First-principles data

crystal & space group & case & functional & remark & result & experimental value \\
\hline
glassy Zr–Ta–B (60 at.% Zr, 14 at.% Ta and 26 at.% B) & - & - & DFT (r2SCAN) & a learned potential made the glass & DOS at the Fermi level 0.78 per eV per atom; noninteracting Sommerfeld coefficient 2.2 ×10⁻⁴ k_B/K per atom & - \\
La7MnBr12 & P-1 & - & r²SCAN+rVV10 & - & energy above the hull (EAH) 59 meV/atom; E_coh 4.36 eV/atom; DOS at the Fermi level 0.20 per eV per atom; bare electronic specific heat coefficient γ 9.4 mJ/(mol K²); calculated density 4.64 g/cm^3 & - \\
NdCu4P2 & Pnnm & - & DFT (r2SCAN) & - & energy above the hull (EAH) 0.0 meV/atom; DOS at the Fermi level 0.19 per eV per atom; bare electronic specific heat coefficient γ 3.08 mJ/(mol K²); calculated density 7.42 g/cm^3 & - \\
Ge3TiO8 & Pmmm & - & PET-OMAD-S (machine-learned potential) & - & softest optical mode frequency at q = 0 (negative if unstable) 112.0 cm-1; average linear CTE at room temperature 6.306 ppm/°C; mean Gruneisen parameter ⟨γ⟩ (300 K) 1.336; heat capacity Cp at room temperature 215.3 J/(mol K); S(298.15 K) 181.8 J/(mol K) & - \\
Rb2AgVS4 & Fddd & - & r²SCAN+rVV10 & - & S_vib(50 K) 57.6 J/(mol K); S_vib(100 K) 127.2 J/(mol K); S_vib(200 K) 229.6 J/(mol K); S_vib(298 K) 299.2 J/(mol K); S_vib(600 K) 432.0 J/(mol K); S_vib(1000 K) 532.0 J/(mol K) & - \\
YSb5O12 & R-3m & - & DFT (r2SCAN) & - & S_vib(50 K) 32 J/(mol K); S_vib(100 K) 103 J/(mol K); S_vib(200 K) 247 J/(mol K); S_vib(298 K) 369 J/(mol K); S_vib(600 K) 635 J/(mol K); S_vib(1000 K) 853 J/(mol K) & - \\
Y2In3SnTe6 & C2/m & - & r²SCAN+rVV10 & - & energy above the hull (EAH) 66 meV/atom; E_coh 3.78 eV/atom; DOS at the Fermi level 0.30 per eV per atom; bare electronic specific heat coefficient γ 8.4 mJ/(mol K²); calculated density 6.04 g/cm^3; formation enthalpy with spin-orbit coupling -0.846 eV/atom & - \\
LaSb & P4/mmm & - & r²SCAN+rVV10 & - & energy above the hull (EAH) 285 meV/atom; E_coh 4.75 eV/atom; DOS at the Fermi level 0.34 per eV per atom; bare electronic specific heat coefficient γ 1.58 mJ/(mol K²); calculated density 7.22 g/cm^3; formation enthalpy with spin-orbit coupling -1.236 eV/atom & LaSb (Fm-3m): cohesive energy 913 kJ/mol (heats of formation); LaSb (NaCl type, Fm-3m): Sommerfeld coefficient 0.8 mJ/(mol K²), formation enthalpy -70.8 kcal/mol \\
Zr2B & C2/m & - & DFT (r2SCAN) & - & energy above the hull (EAH) 59 meV/atom; E_coh 6.33 eV/atom; DOS at the Fermi level 0.59 per eV per atom; bare electronic specific heat coefficient γ 4.14 mJ/(mol K²); calculated density 6.31 g/cm^3 & - \\
Ti3NiS6 & R-3 & -0.8% biaxial strain in the (0001) plane & PBEsol+DMFT & - & electronic heat capacity coefficient 11.58 mJ/(mol K²) & unstrained Ni0.3333TiS2 (alloy): Sommerfeld coefficient 10 mJ/(mol K²) \\
Sr6Ag5Ga & Immm & - & DFT (r2SCAN) & - & energy above the hull (EAH) 65 meV/atom; E_coh 2.59 eV/atom; DOS at the Fermi level 0.74 per eV per atom; bare electronic specific heat coefficient γ 21.0 mJ/(mol K²); calculated density 5.31 g/cm^3 & - \\
Ba2H3I & P-3m1 & - & DFT (r2SCAN) & - & S_vib(50 K) 34.2 J/(mol K); S_vib(100 K) 76.2 J/(mol K); S_vib(200 K) 129.6 J/(mol K); S_vib(298 K) 167.4 J/(mol K); S_vib(600 K) 251.4 J/(mol K); S_vib(1000 K) 322.2 J/(mol K) & - \\
Ta2VSi6 & C222 & - & DFT (r2SCAN) & - & energy above the hull (EAH) 20 meV/atom; E_coh 5.84 eV/atom; DOS at the Fermi level 0.39 per eV per atom; bare electronic specific heat coefficient γ 8.19 mJ/(mol K²); calculated density 7.75 g/cm^3; formation enthalpy with spin-orbit coupling -0.439 eV/atom & - \\
Sr5PtAu & P2_1/m & - & DFT (r2SCAN) & - & energy above the hull (EAH) 48 meV/atom; E_coh 3.11 eV/atom; DOS at the Fermi level 0.72 per eV per atom; bare electronic specific heat coefficient γ 11.90 mJ/(mol K²); calculated density 5.04 g/cm^3; formation enthalpy with spin-orbit coupling -0.515 eV/atom & - \\
NiTaO3 & P-1 & - & a learned potential, harmonic, at constant volume, without any electrons' part, on a structure that the potential relaxed and DFT didn't & - & harmonic heat capacity at 298 K by a learned potential 96.5 J/(mol K) & - \\
Ba2TiOF6 & Cc & - & DFT (r2SCAN) & - & S_vib(50 K) 27 J/(mol K); S_vib(100 K) 87 J/(mol K); S_vib(200 K) 195 J/(mol K); S_vib(298 K) 276 J/(mol K); S_vib(600 K) 436 J/(mol K); S_vib(1000 K) 560 J/(mol K) & - \\
BaSr2Ga & P4/mmm & - & DFT (r2SCAN) & - & energy above the hull (EAH) 56 meV/atom; E_coh 2.33 eV/atom; DOS at the Fermi level 0.59 per eV per atom; bare electronic specific heat coefficient γ 5.60 mJ/(mol K²); calculated density 3.63 g/cm^3 & - \\
ZrSe2 & P2_1/m & - & DFT (r2SCAN) & - & CV,m at 50 K 23.1 J/(mol K); CV,m at 100 K 50.1 J/(mol K); CV,m at 200 K 66.9 J/(mol K); CV,m at 298 K 71.1 J/(mol K); CV,m at 600 K 73.8 J/(mol K); CV,m at 1000 K 74.4 J/(mol K) & - \\
La2NiAlO6 & C2/m & - & r²SCAN+U & - & CV,m at 50 K 28 J/(mol K); CV,m at 100 K 79 J/(mol K); CV,m at 200 K 157 J/(mol K); CV,m at 298 K 196 J/(mol K); CV,m at 600 K 233 J/(mol K); CV,m at 1000 K 243 J/(mol K) & - \\
AgSn & Cmcm & - & DFT (r2SCAN) & - & energy above the hull (EAH) 130 meV/atom; E_coh 2.94 eV/atom; DOS at the Fermi level 0.35 per eV per atom; bare electronic specific heat coefficient γ 1.68 mJ/(mol K²); calculated density 8.49 g/cm^3; formation enthalpy with spin-orbit coupling 0.134 eV/atom & - \\
LaAg2In2 & I4/mmm & - & DFT (r2SCAN) & - & energy above the hull (EAH) 36 meV/atom; E_coh 3.27 eV/atom; DOS at the Fermi level 0.53 per eV per atom; bare electronic specific heat coefficient γ 6.20 mJ/(mol K²); calculated density 7.94 g/cm^3 & - \\
sulvanite-type Cu3TaSe4 & - & - & DFT (r2SCAN) & - & S_vib(50 K) 39.2 J/(mol K); S_vib(100 K) 109.6 J/(mol K); S_vib(200 K) 220.0 J/(mol K); S_vib(298 K) 293.6 J/(mol K); S_vib(600 K) 429.6 J/(mol K); S_vib(1000 K) 530.4 J/(mol K) & - \\
TiVWCo9 & R3m & - & PBEsol+DMFT & - & electronic heat capacity coefficient 33.90 mJ/(mol K²) & - \\
Sc2NiP & Amm2 & - & DFT (r2SCAN) & - & energy above the hull (EAH) 0.0 meV/atom; E_coh 5.12 eV/atom; DOS at the Fermi level 0.48 per eV per atom; bare electronic specific heat coefficient γ 4.52 mJ/(mol K²); calculated density 4.47 g/cm^3 & - \\